Q: What does r2SCAN with HSE06 band edges give for LaSe on Si(001) (remark: this method failed its lab check)?
A: The electron injection barrier is 0.66 eV and the hole injection barrier is 0.46 eV.

Q: What does r2SCAN+rVV10 with HSE06 band edges give for cobalt aluminide (110) on Ga₂AsP(100) [zincblende (110)], lattice match 3 (remark: this method failed a lab check: a barrier's change between two metals on one substrate)?
A: The electron injection barrier is 0.855 eV and the hole injection barrier is 0.905 eV.

Q: What does r2SCAN+rVV10 with HSE06 band edges give for Pnma Ni2Si(001) on I4/mmm Ca4Bi2O(001) (remark: this method failed a lab check: a barrier's change between two metals on one substrate)?
A: The electron injection barrier is 1.07 eV and the hole injection barrier is -0.143 eV.

Q: What does r2SCAN+rVV10 with HSE06 band edges give for the titanium nitride (001)/barium tungstate (101) (scheelite type) interface?
A: The electron injection barrier is 1.33 eV.

Task: estimate the r2SCAN+rVV10 with HSE06 band edges result for rhodium(111) on SrMg₂N₂(101̄1), lattice match 3 (remark: this method failed a lab check: a barrier's change between two metals on one substrate).
Answer: electron injection barrier 1.96 eV and hole injection barrier 0.985 eV

Q: What does r2SCAN with hybrid band edges give for amorphous Sm0.9Ga0.1O1.5 on GaN (remark: a learned potential made the glass; this method failed a lab check: barrier for electrons; 4f levels left out)?
A: The conduction band discontinuity (Sm₀.₉Ga₀.₁O₁.₅ minus GaN) is 1.278 eV.

Task: estimate the r2SCAN+rVV10 with HSE06 band edges result for chromium aluminum carbide (101̄0) on rhombohedral barium titanate (112̄0) (remark: this method failed a lab check: a barrier's change between two metals on one substrate).
Answer: electron injection barrier 0.22 eV and hole injection barrier 3.44 eV

Task: estimate the r2SCAN with HSE06 band edges result for the gallium/In₂AsP(110) interface (remark: this method failed a lab check: a barrier's change between two contacts on one III–V crystal; this method failed a lab check: a barrier's change between two nitrides or other such compounds on Si or Ge).
Answer: electron injection barrier 0.0531 eV and hole injection barrier 0.698 eV

Task: estimate the r2SCAN with HSE06 band edges result for the Hf₃Si₂/diamond(111) interface (remark: this method failed its lab check).
Answer: electron injection barrier 4.03 eV and hole injection barrier 1.27 eV

Task: estimate the r2SCAN with hybrid band edges result for the Si₀.₈La₀.₂O₁.₉/4H-SiC insulator-semiconductor interface (remark: a learned potential made the glass; this method failed a lab check: barrier for electrons).
Answer: conduction band discontinuity (Si₀.₈La₀.₂O₁.₉ minus 4H-SiC) 2.45 eV

Task: estimate the r2SCAN with hybrid band edges result for amorphous Si0.8B0.2O1.9 on GaN (remark: a learned potential made the glass; this method failed a lab check: barrier for electrons).
Answer: conduction band discontinuity (Si₀.₈B₀.₂O₁.₉ minus GaN) 4.21 eV

Q: What does r2SCAN+rVV10 with HSE06 band edges give for hafnium digermanide (010) on strontium hydride (001), lattice match 3 (remark: this method failed a lab check: a barrier's change between two metals on one substrate)?
A: The electron injection barrier is 1.01 eV and the hole injection barrier is 3.20 eV.

Task: estimate the r2SCAN with HSE06 band edges result for the niobium/AlGaAs₂(001) interface (remark: this method failed a lab check: a barrier's change between two contacts on one III–V crystal; this method failed a lab check: a barrier's change between two nitrides or other such compounds on Si or Ge).
Answer: electron injection barrier 0.894 eV and hole injection barrier 0.845 eV

Task: estimate the r2SCAN+rVV10 with HSE06 band edges result for I41md TaP(101) on I41/amd HfSiO4(100) (remark: this method failed a lab check: a barrier's change between two metals on one substrate).
Answer: electron injection barrier 2.56 eV and hole injection barrier 4.73 eV

Q: What does r2SCAN+rVV10 with HSE06 band edges give for cobalt monoboride (210) on La₃TaO₇(100) (remark: this method failed a lab check: a barrier's change between two metals on one substrate)?
A: The electron injection barrier is 2.73 eV and the hole injection barrier is 2.19 eV.

Task: estimate the r2SCAN with HSE06 band edges result for the beryllium/6H-SiC(0001̄) interface (remark: this method failed its lab check).
Answer: electron injection barrier 2.36 eV and hole injection barrier 0.55 eV

Q: What does r2SCAN+rVV10 with HSE06 band edges give for tantalum carbide (100) on tin dioxide (100) (remark: this method failed a lab check: a barrier's change between two metals on one substrate)?
A: The electron injection barrier is -0.524 eV and the hole injection barrier is 3.38 eV.

Task: estimate the r2SCAN+rVV10 with HSE06 band edges result for ML indium monoselenide in contact with titanium nitride (100) (remark: this method failed a lab check: a barrier's change between two contacts, against spectra).
Answer: electron injection barrier -0.126 eV and hole injection barrier 2.538 eV

Task: estimate the r2SCAN+rVV10 with HSE06 band edges result for thorium monotelluride (100) on KNdS₂(101̄4) (remark: this method failed a lab check: a barrier's change between two metals on one substrate; 4f levels left out).
Answer: electron injection barrier 0.232 eV and hole injection barrier 2.84 eV

Task: estimate the r2SCAN with HSE06 band edges result for LaRh2 on 6H-SiC(0001) (remark: this method failed its lab check).
Answer: electron injection barrier 1.35 eV and hole injection barrier 1.56 eV

Task: estimate the r2SCAN+rVV10 with HSE06 band edges result for Au(111) on Sr2TiO4(001) (K2NiF4 structure).
Answer: electron injection barrier 1.84 eV